formula & symmetry & case & functional & remark & result \\
\hline
As4Te3 & R-3m & - & r2SCAN+rVV10 & - & mean Bader charge (As) 0.07 e; mean Bader charge (Te) -0.09 e \\
monoclinic barium silver scandium sulfide (BaAgScS3) & #11 & - & r2SCAN with spin–orbit coupling & The undoped crystal's own electrons and holes change the coefficient by 10 μV/K or more up to 10¹⁸ per cm³ at 900 K, and the second set's often at heavier doping and lower temperature too. Those values hang on the gap, and on giving electrons and holes the same relaxation time. r2SCAN usually makes a gap too narrow. HSE06 gives these bands a gap of 1.66 eV & undoped Seebeck coefficient (600 K) -268 μV/K; undoped Seebeck coefficient (900 K) -225 μV/K \\
Ca4MgS5 & Immm & - & r2SCAN & - & theoretical least direct gap 3.16 eV \\
Ca2ZnN2 & I4/mmm & - & HSE06 with spin–orbit coupling & - & undoped Seebeck coefficient (900 K) 34 μV/K \\
non-crystalline Se0.63Ge0.25Te0.12 & - & - & r2SCAN+rVV10 & a learned potential made the glass; its conductivities tend to be high & Cahill-Pohl minimum thermal conductivity at 300 K 0.24 W/(m K); Cahill-Pohl minimum thermal conductivity at high temperature 0.25 W/(m K); longitudinal speed of sound 2.12 km/s; transverse speed of sound 1.14 km/s \\
monoclinic Ge2Sb4STe7 & #6 & neutral antisite Ge on the Te sublattice (GeTe) (site 6 of 7), periodic cell with 28 atoms & r2SCAN+rVV10 & - & mean outward shift of the defect site's first shell of neighbours -0.170 Å; largest shift of a host atom 0.459 Å \\
NbS2Br2 & P-1 & - & r2SCAN+rVV10 & - & theoretical least direct gap 1.75 eV \\
tetragonal Mg-Fe-Rh-Sn compound Mg2FeRh4Sn & #123 & - & r2SCAN & - & field gradient Vzz (Fe) 0.24 ×10²¹ V/m²; field gradient's asymmetry (Fe) 0.00; field gradient Vzz (Rh) 0.92 ×10²¹ V/m²; field gradient's asymmetry (Rh) 0.86; field gradient Vzz (Sn) 0.92 ×10²¹ V/m²; field gradient's asymmetry (Sn) 0.00 \\